DFT results

YRhBi2 (space group I4/mmm)
functional: r2SCAN+rVV10
E$_f$: -0.61 eV per atom